Calculated properties

Compound & Symmetry & Case & Functional & Remark & Metastable (4−/5−) CTL above the VBM [eV] \\
\hline
hafnium(IV) oxide & Pca21 & Ta–H defect pair (Ta_{Hf}–H_{i}) & r2SCAN & some electrons of Ta_Hf–H_i(-5) may be the host's own & 4.69 \\